Computed values

GaAlLu2Zn2Se2Te6 (No. 1) / HSE06 hybrid DFT / unit-cell volume: 459.0 Å³ / number of formula units Z: 1
Zn4Hg4S5Se3 (No. 8) / MACE-MPA-0 (machine-learned potential) / unit cell volume: 792.8 Å³ / number of formula units Z: 2